SevenNet-l3i5 (machine-learned potential) predicts that rhombohedral MgCdCu2O4 (space group R3m, #160) has a unit cell volume (hexagonal axes) of 314.2 Å³, a number of formula units Z of 3 and a volume per atom of 13.09 Å³.
DFT (r2SCAN) predicts that β-MoB has a volume of the conventional unit cell (8 atoms) of 82.40 Å³ and a volume per atom of 10.30 Å³.
hybrid DFT (HSE06) gives tetragonal AgCuGaAlTe4 (space group I-4, #82) a cell volume V of 467.4 Å³ and a number of atoms in the cell of 16.
DFT (r2SCAN) predicts that rhombohedral LiScTe2 (space group R-3m, #166) has a conventional cell volume (hexagonal axes, Z = 3) of 314.8 Å³ and a volume per atom of 26.23 Å³.